Calculated properties

Calculations on a Se(Al) center in cubic double perovskite strontium aluminum niobate (1 of 4 replaced) with LDA (remark: doubtful) yield a total spin magnetic moment of the cell of 0.002 Bohr magnetons and a largest atomic spin magnetic moment of 0.001 Bohr magnetons.

Calculations on Tl substituting for In in Ba2InReO6 (Fm-3m) (1 in 4) with HSE06 yield a total spin magnetic moment of the cell of 6 Bohr magnetons and a largest atomic spin magnetic moment of 1.760 Bohr magnetons.

Calculations on a Na(Al) center in chalcopyrite silver aluminium sulfide (1 of 8 replaced) with r²SCAN yield a total spin magnetic moment of the cell of 2 Bohr magnetons and a largest atomic spin magnetic moment of 0.154 Bohr magnetons.

Calculations on a V(F)× center (site 6 of 6) in a sheet of MnTa2F12 (30 atoms/cell) with optB88-vdW yield a total spin magnetic moment of the cell of 11 Bohr magnetons and a largest atomic spin magnetic moment of 4.608 Bohr magnetons.